Ni2AuSe3 (P-3m1) | r2SCAN+rVV10 | density of states within about 0.4 eV of the Fermi level: 0.338 states/eV per atom